First-principles data

Crystal	Symmetry	Case	Functional	Remark	Result
U2O2Cl5	Cmmm	(110) surface, ending in Cl over UO	DFT-r2SCAN	-	tensile surface stress averaged over directions -0.7 N/m
Na2GaCrO4	P2/m	-	r2SCAN+U	-	formation energy -2.19 eV per atom
gamma-PdCl2	P21/c	at 600 K	r2SCAN+rVV10	-	median free path (heat carriers) 8.1 nm; median speed (heat carriers) 1.9 km/s; median lifetime (heat carriers) 3.3 ps
MgRuSn4	I4/mcm	-	r2SCAN with spin–orbit coupling	The undoped crystal's own electrons and holes change the coefficient by 10 μV/K or more up to 10²¹ per cm³ at 300 K, up to 10²¹ at 600 K and up to 10²¹ at 900 K, and the second set's often at heavier doping and lower temperature too. Those values, of which some even have their sign reversed, hang on the overlap, and on giving electrons and holes the same relaxation time. HSE06 gives these bands no gap	undoped Seebeck coefficient (300 K) -1 μV/K; undoped Seebeck coefficient (600 K) -2 μV/K; undoped Seebeck coefficient (900 K) -1 μV/K
K3C4S(0001) slab	R-3m	-	r2SCAN+rVV10	-	surface energy 0.08 J/m²
m-zirconium(IV) oxide	-	Si–Si complex (Si(Zr)–Si(Zr))	DFT-HSE06	a level of Si_Zr–Si_Zr may be missing	metastable transition level above valence band (0/-1) 5.11 eV
Ti2Rh5Ge	Pbam	-	DFT-r2SCAN	-	nearest neighbours (Rh–Ge) 2.51 Å; nearest neighbours (Ti–Rh) 2.63 Å
CaMnO3	Pnma	-	r2SCAN+U	-	mean Bader charge (Ca) 1.60 e; mean Bader charge (Mn) 2.02 e; mean Bader charge (O) -1.21 e